Cd2ZnMgO4 (No. 36) | DFT (r2SCAN) | cell volume V: 447.0 Å³ | number of formula units Z: 4
InAgTe2O8 (No. 12) | DFT (PBEsol) | unit cell volume (Z = 2): 385.7 Å³